Experiment gives WS2 (3R, R3m) an electronic permittivity of 6.8 (along c, from reflectance at 0.83 um, at liquid-nitrogen temperature). According to HSE06, on the structure from r2SCAN+rVV10, WS2 (P31m) has an electronic permittivity in HSE06 of 15.92.

According to HSE06, on the structure from r2SCAN+rVV10, orthorhombic trisodium phosphate (Pnma, No. 62) has an electronic permittivity in HSE06 of 2.11.

At the HSE06, on the structure from r2SCANh level, rhombohedral K₂MgTe₂O₆ (R3̄m, No. 166) shows an electronic permittivity in HSE06 of 3.01.

According to HSE06, on the structure from r2SCAN, rhombohedral potassium magnesium carbonate (R3̄m, No. 166) has an electronic permittivity in HSE06 of 2.43.

According to HSE06, on the structure from r2SCAN, orthorhombic KLuMgCN₂F₄ (Pnma, No. 62) has an electronic permittivity in HSE06 of 2.40.

According to HSE06, on the structure from r2SCANh, chalcopyrite CuBS₂ has an electronic permittivity in HSE06 of 6.87.

According to HSE06, on the structure from r2SCAN, orthorhombic rubidium lutetium fluoride RbLuF₄ (Cmcm, No. 63) has an electronic permittivity in HSE06 of 1.91.

According to HSE06, on the structure from r2SCAN, LuZrF7 (P21) has an electronic permittivity in HSE06 of 2.18.

According to HSE06, on the structure from r2SCAN, cubic radium magnesium fluoride Ra₂MgF₆ (Fm3̄m, No. 225) has an electronic permittivity in HSE06 of 2.37.

At the HSE06, on the structure from r2SCAN level, triclinic mercury aluminum fluoride HgAlF₄ (P1̄, No. 2) shows an electronic permittivity in HSE06 of 2.47.

According to HSE06, on the structure from r2SCAN, triclinic bismuth mercury beryllium fluoride BiHg₂BeF₇ (P1, No. 1) has an electronic permittivity in HSE06 of 3.01.

Experiment gives GaAs (F-43m) an electronic permittivity of 10.9 (used at 9-11 um). At the HSE06, on the structure from r2SCAN+rVV10 level, gallium arsenide shows an electronic permittivity in HSE06 of 10.71.